Simulation summary

[r2SCAN meta-GGA] fluorite EuF2: phonon mean free path at 50% cumulative lattice thermal conductivity at 300 K (BTE, r2SCAN) = 26.2 nm, τ_4ph⁻¹/τ_tot⁻¹ for heat-carrying modes (r2SCAN-BTE, T = 300 K) = 7.6 %